DFT results

Compound	Space group	Theory	Remark	Total spin moment [μB/formula unit]
La4Os6O19	#197	DFT-r2SCAN	-	2.00
V2Se5	#11	rev-vdW-DF2	another spin order may be lower	1.21
Zr3Cu2	#139	DFT (LDA)	-	0.00
Cs2TiF5	Pmmm	r2SCAN+U	-	0.00
MgI2	R-3m	r2SCAN+rVV10	-	0.00
HfFe4Cu	#216	DFT (LDA)	-	5.08
Ca2NF	#141	DFT-HSE06	-	0.00
La2OS2	#14	DFT-HSE06	-	0.00
TiMn2B4	#71	DFT (LDA)	-	3.67